DFT results

PBEsol run on cubic CaRhCu4 (F-43m), constrained to the CaAgCu4 lattice finished: λ_ep = 0.282, mean free path of electrons at 300 K = 5.549 nm
MACE-MPA-0 (machine-learned potential) run on monoclinic Hg2Zn2STe3 (Cm), neutral Te_{Hg} (next to 2 S and 2 Te), relative to the pure elements, supercell of 32 atoms finished: formation energy = 1.15 eV
the study of doping limits (r2SCAN, against HSE06's band edges) run on inverse spinel dizinc stannate (Imma) finished: E_C − E_F at the n-type doping limit = -0.626 eV, E_F − E_V at the p-type doping limit = 1.30 eV
r2SCAN+rVV10 run on cubic Ag6MgBr8 (Fm-3m) finished: Mg–Br nearest-neighbor distance = 2.71 Å, Ag–Br nearest-neighbor distance = 2.86 Å
r2SCAN run on monoclinic KEu(CO3)2 (C2/c) finished: E_hull = 0.0 meV/atom, crystal binding energy relative to isolated atoms = 5.67 eV per atom, density = 3.83 g cm⁻³
r2SCAN+rVV10 run on monolayer GaS on Re(0001) finished: unrelaxed separation energy per unit area = 1.097 J/m², out-of-plane spacing between the 2D layer and the electrode = 2.356 Å, WF of the contact = 5.089 eV, change in vacuum level upon adsorption of the 2D material = -0.797 eV
SG4 run on tetragonal Nb8Ru (I4/mmm), uniaxial strain ∥ [100]: -1% finished: DOS near E_F (about ±0.2 eV) = 0.979 states/eV per atom
HSE06 run on zincblende zinc telluride, Li_{Zn} finished: charge-state transition level (-1/0) referenced to the VBM = 0.07 eV, charge-state transition level (-1/0) under the CBM = 2.25 eV [experimental value: ZnTe (F-43m): defect level above the valence band 60.5 meV (for Li, acceptor)]
HSE06 + spin-orbit coupling run on rhombohedral ZnAlSbTe (R3m) finished: intrinsic a-axis conductivity normalised by the relaxation time τ at 900 K = 7.5e-05 ×10¹⁸ per Ω m s, undoped electrical conductivity over relaxation time along the c axis at 900 K = 5.3e-05 ×10¹⁸ per Ω m s
r2SCAN+rVV10 run on Fm-3m Rh(100)/4H SiC(10-10) stack (remark: this method failed a lab check: work of separation) finished: work of interfacial separation = 3.99 J/m²
r2SCAN run on orthorhombic Ti2FeRu2Rh3B2 (Pbam) finished: magnetic polarization J = 0.42 T, spin polarization at the Fermi level = 33 % [experimental value: Ti2FeRu2Rh3B2 (P4/mbm): saturation moment per atom 0.22 μB (5 K, at 7 T)]
HSE06 + spin-orbit coupling run on InAs0.375Sb0.625/Cd0.0625Mg0.9375Te on InAs0.375Sb0.625(110) (remark: a layer has next to no gap; this method failed a lab check: barrier for electrons) finished: barrier height for electrons going from InAs0.375Sb0.625 to Cd0.0625Mg0.9375Te = 1.625 eV
r2SCAN+rVV10 run on SrCuCo2F8 (Cmmm), (010) surface, 10.8 Å film finished: maximum spin magnetic moment on a single atom = 2.755 μB
EAM (force field) run on monoclinic Mg3Pd6Ag2Au (C2/m), (001)-plane biaxial strain: +0.8% (remark: doubtful: it relaxed to a cell whose proportions differ from the given one's by over 8%; without LO-TO splitting) finished: top zone-centre optical mode = 332 cm-1
r2SCAN run on triclinic cupric tungstate (P-1), temp. 600 K finished: frequency ω at which the normalized cumulative κ_L of 100 nm grains reaches 50% = 61 cm-1, frequency ω at which the normalized cumulative κ_L of 100 nm grains reaches 90% = 292 cm-1
r2SCAN with HSE06 band edges run on orthorhombic K2CdO2 (Pbcn), O_{i} finished: charge-state transition level (-1/0) referenced to the VBM = 2.32 eV, charge-state transition level (-1/0) under the CBM = 0.41 eV, charge-state transition level (-2/-1) referenced to the VBM = 2.49 eV, charge-state transition level (-2/-1) under the CBM = 0.24 eV
r2SCAN run on rhombohedral CePrN2 (R-3m) finished: net magnetisation (Pr-4f moments not included) = 0.00 μB per formula unit
rVV10 run on trigonal SnSiSSe3 (P3m1) finished: lowest q = 0 optical phonon frequency ν_opt (minus sign if imaginary) = 26.67 cm-1
r2SCAN run on Ca2PaNpO8 (P2/m), 237Np Mössbauer spectrum finished: Np Mössbauer isomer shift with respect to NpAl2 = -69 mm/s, Np quadrupole interaction eQV_zz = -129.65 mm/s, V_zz(Np) = -66.3 ×10²¹ V/m², (V_xx − V_yy)/V_zz at the Np site = 0.42
r2SCAN run on orthorhombic Bi2NpMoO8 (Cmmm) finished: electron effective mass along the b axis = 0.29 m0, conduction-band effective mass along a = 12 m0, m_e*[001] = 15 m0
r2SCAN run on hexagonal YNi2Ga3 (P6/mmm) finished: mean Bader basin volume V_Bader of Y = 15.3 Å3, mean Bader basin volume V_Bader of Ni = 14.7 Å3, mean Bader basin volume V_Bader of Ga = 16.0 Å3
r2SCAN run on monoclinic Ti6CN3 (P21/m) finished: g(E_F) = 0.40 per eV per atom
r2SCAN run on monoclinic Ba2Cu(PO4)2 (C2/m) finished: average on-site IFC (Ba) = 105 N/m, average on-site IFC (Cu) = 227 N/m, average on-site IFC (P) = 991 N/m, average on-site IFC (O) = 319 N/m
r2SCAN run on tetragonal ZrTa3C4 (I4/mmm) finished: occupation n_4d per Zr atom = 2.9, occupation n_5d per Ta atom = 3.6, occupation n_2p per C atom = 3.4, centre of gravity of the occupied C 2p states with respect to the Fermi energy = -4.54 eV
r2SCAN with HSE06 band edges run on Cu2HgSnSeS3 (Cm), Sb on Sn's site, in the growth that favours it most (remark: further charges may be stable) finished: ΔE_f(q = +1) with the Fermi energy at the VBM = 0.21 eV
LDA run on Ta5Se4 (I4/m) finished: DOS near E_F (about ±0.2 eV) = 0.470 states/eV per atom
SevenNet-l3i5 (machine-learned potential) run on Zr8N3O2 (C2/m), (110) surface, 16.5 Å film finished: surface energy per unit area = 0.62 J/m²
PBEsol run on RbCs2OCl (P4/mbm) finished: electron band mass = 0.37 m0
PBEsol run on Heusler MnPd2Ge (Fm-3m) finished: lowest q = 0 optical phonon frequency ν_opt (minus sign if imaginary) = 105.0 cm-1
r2SCAN run on Ni15AlSn4 (P4/mmm) finished: Ni–Al nearest-neighbor distance = 2.48 Å, first-neighbor distance r(Ni–Ni) = 2.48 Å, Ni–Sn nearest-neighbor distance = 2.59 Å
r2SCAN run on SrRhRuO6 (P312) finished: volume = 13.7 Å³ per atom
DD-RSH-CAM run on Cu2O (Pn-3m), Zn on Cu's site finished: charge-state transition level (0/+1) referenced to the VBM = 1.43 eV, charge-state transition level (0/+1) under the CBM = 0.93 eV